DFT (r2SCAN) predicts that 51R-silicon carbide has an electron Fröhlich coupling constant of 0.464, a conduction-band polaron binding energy of 56 meV, a polaron effective mass m*p (electron) of 0.59 m_e and an averaged LO-phonon energy ELO of 121 meV.
r2SCAN+rVV10 predicts that C26H34Cl2N6O4 in P-1 has a Vzz(Cl) of 2.64 ×10²¹ V/m², an EFG asymmetry parameter η at the Cl site of 0.95, a Cl NQCC (absolute value) of 5.23 MHz and a highest ν_NQR(Cl) of 2.98 MHz.
DFT (r2SCAN) predicts that K2 Mg2 O7 Si2 in P-31m (at T = 300 K) has an upper cut-off frequency enclosing 50% of the integrated spectral thermal conductivity κ(ω) of 102 cm-1 and an upper cut-off frequency enclosing 90% of the integrated spectral thermal conductivity κ(ω) of 362 cm-1.
r2SCAN+U gives Nb1 O4 V1 in C2/m an energy above the convex hull of 0.0 meV atom⁻¹ and a ρ of 4.49 g/cm^3.